Computed values

BaMg2Au2 (I4/mmm) / vdW-DF-C09 / conventional cell volume: 247.6 Å³ / number of atoms in the cell: 10
trigonal AlGa7Se5S3 (P3m1) / PET-OMat-S+D3(BJ) (machine-learned potential) / cell volume: 373.8 Å³ / number of atoms in the cell: 16
orthorhombic CuBi2KS4 (Cmc21) / DFT (PBEsol) / conventional cell volume (32 atoms): 764.2 Å³ / volume per atom: 23.88 Å³
hexagonal DyLiGe (P-62m) / DFT (r2SCAN) / cell volume V (9 atoms): 182.2 Å³
tetragonal HgMgSe2 (P-4m2) / r²SCAN+rVV10 / cell volume: 109.8 Å³ / number of formula units Z: 1
triclinic Hg3Cd3S2Se4 (P1) / MACE-MPA-0 (machine-learned potential) / unit cell volume: 351.5 Å³ / number of formula units Z: 1 / volume per atom: 29.29 Å³
rhombohedral CuNb (R-3m) / SevenNet-0 (machine-learned potential) / unit cell volume (hexagonal axes): 94.65 Å³ / number of atoms in the cell: 6
tetragonal CdNa2GeS4 (I-4) / AM05 / cell volume V (Z = 2): 406.0 Å³
orthorhombic SnVS4 (Imma) / DFT (r2SCAN) / volume of the conventional unit cell: 512.2 Å³ / number of atoms in the cell: 24
rhombohedral Al2BaB2O7 (R32) / r²SCAN+rVV10 / unit cell volume (hexagonal axes): 531.7 Å³ / number of atoms in the cell: 36 / volume per atom: 14.77 Å³
monoclinic CdZn2Pt6Rh3 (C2/m) / MACE-MPA-0 (machine-learned potential) / conventional cell volume: 362.6 Å³ / number of atoms in the cell: 24
rhombohedral TcNbO6 (R3) / r²SCAN+rVV10 / volume of the conventional unit cell (hexagonal axes): 307.2 Å³ / number of formula units Z: 3